Simulation summary

1. 27R-SiC (R3m), C vacancy, site 3a at 0 0 0.25: hybrid DFT (HSE06) transition level below conduction band (-1/-2) 0.06 eV
2. In$_{2}$CuNi$_{3}$Zr$_{2}$ (P3m1): DFT (r2SCAN) volume 16.1 Å³ per atom
3. Zn$_{3}$AuHf$_{4}$ (Pmm2): DFT (r2SCAN) permittivity at 633 nm (ε1) -2.7, permittivity at 633 nm (ε2) 13
4. CaBiCoO5 (P21/c): r²SCAN+U mean Bader charge (Ca) 1.64 e, mean Bader charge (Bi) 2.54 e, mean Bader charge (Co) 1.68 e, mean Bader charge (O) -1.17 e
5. Th2Zn17 (R-3m): DFT (r2SCAN) resistivity times mean free path along worst axis 24.1 ×10⁻¹⁶ Ω m²
6. NbBiSrO$_{6}$ (P-31c): DFT (r2SCAN) field gradient Vzz (Sr) -0.28 ×10²¹ V/m², field gradient's asymmetry (Sr) 0.00, quadrupole coupling size (Sr) 2.05 MHz, highest NQR line (Sr) 0.342 MHz, field gradient Vzz (Bi) 6.97 ×10²¹ V/m², field gradient's asymmetry (Bi) 0.00
7. P6/mmm MgB$_{2}$ (0001) on top of R-3 In$_{6}$WO$_{12}$ (0001): r²SCAN+rVV10 shortest distance across 1.96 Å, interface dipole -0.17 eV
8. NbAgRb$_{2}$Se$_{4}$ (Fddd): r²SCAN+rVV10 highest phonon frequency 326 cm-1, highest longitudinal phonon frequency at gamma 325 cm-1, mean phonon frequency 122 cm-1, Debye temperature of the mean phonon frequency 234 K, widest phonon gap 72 cm-1, zero point energy 22.7 meV/atom